Computed values

When Hf3O3N2 (No. 63) is calculated with HSE06+D3, the unit cell volume (32 atoms) is 439.0 Å³.
When rhombohedral CsGeBr3 (No. 160) is calculated with r²SCAN+rVV10, the unit cell volume (hexagonal axes, Z = 3) is 522.6 Å³.
We ran DFT-LDA on Sn2Ge3Pb3 (No. 6) and found that its unit cell volume is 256.0 Å³, its number of formula units Z is 1 and its volume per atom is 32.00 Å³.
We ran SevenNet-l3i5 (machine-learned potential) on perovskite-type YRh3B and found that its unit cell volume is 74.89 Å³ and its number of atoms in the cell is 5.
When Ti3TaCo12 (No. 166) is calculated with MACE-MPA-0 (machine-learned potential), the unit cell volume (hexagonal axes, Z = 3) is 567.6 Å³.
We ran r²SCAN+rVV10 on Y3TaO7 (No. 20) and found that its unit cell volume (44 atoms) is 579.0 Å³ and its volume per atom is 13.16 Å³.
We ran HSE06 hybrid DFT on HfTeCl2 (No. 160) and found that its unit cell volume (hexagonal axes) is 268.0 Å³ and its number of atoms in the cell is 12.
We ran WC on Ge2Sb2S5 (No. 8) and found that its unit cell volume is 413.3 Å³ and its number of atoms in the cell is 18.